DFT results

With LDA, we obtain for Bi$_3$Mg$_4$K (space group #166) a bulk elastic modulus of 28 GPa.